Simulation summary

r2SCAN+rVV10 run on WSi₂ (001)/ZnSnSb₂ (100) stack (remark: this method failed a lab check: work of separation) finished: ideal work of separation = 1.52 J/m2
r²SCAN run on monoclinic CoMo₃ (C2/m) finished: near-Fermi-level density of states (DOS, window half-width ≈ 0.4 eV) = 0.761 states/eV per atom, spin polarization around the Fermi energy = 5.08 %, highest Γ-point phonon frequency of the simulation cell = 261.6 cm^-1, maximum local spin moment = 1.853 μB
PBEsol run on orthorhombic ZrPtZn₂ (Cmcm) finished: atomic volume = 16.1 Å³/atom
r2SCAN+rVV10 run on monoclinic C₄H₉NO (P2₁/c) finished: ΔHf = -0.35 eV per atom
PBEsol run on rhombohedral Ca₃ScCoO₆ (R3̄c), Sn(Co) center, 1 in 4 finished: lattice parameter a = 9.190 Å, unit-cell parameter c = 10.59 Å, average distance from the dopant site to its 6 nearest neighbors = 2.048 Å, change in average atomic volume = 3.841 %
r2SCAN with HSE06 band edges run on YNi on InAlP2(110) (remark: this method failed its lab check) finished: Schottky barrier Φn = 0.92 eV, Schottky barrier Φp = 1.31 eV
r²SCAN run on rhombohedral ScAu₄Al₃ (R3̄m) finished: electric field gradient (EFG) Vzz at scandium nuclei = 0.14 ×10²¹ V/m², ηQ(Sc) = 0.00, Sc NQCC (absolute value) = 0.766 MHz, highest ν_NQR(Sc) = 0.164 MHz
r2SCAN+rVV10 run on Sr2GeAs2 (P21/c) finished: elastic shear modulus = 28.8 GPa, Young's modulus E = 70.8 GPa, Poisson's ratio = 0.23, density = 4.82 g/cm³, bulk modulus (K) = 43.6 GPa, universal anisotropy = 0.56
PBEsol run on hexagonal InCdSb (P6₃mc) (remark: without LO-TO splitting) finished: highest Γ-point phonon frequency = 123 cm^-1
r2SCAN+rVV10 run on RbLuO₂ (101̄4)/Si (111) stack, fit 2 finished: shortest interfacial contact distance = 1.73 Å
r2SCAN with HSE06 band edges run on Sr2GaTaO6 (I4/m), Li on Sr's site finished: unpaired-spin count for q = +1 = 0.00, unpaired-spin count for q = 0 = 1, unpaired-spin count for q = -1 = 0.00
r²SCAN run on Mg2Cr3TiS8 (R-3m) finished: mean net atomic charge of Mg from Bader analysis = 1.67 e, mean net atomic charge of Cr from Bader analysis = 1.43 e, mean net atomic charge of Ti from Bader analysis = 1.76 e, mean net atomic charge of S from Bader analysis = -1.18 e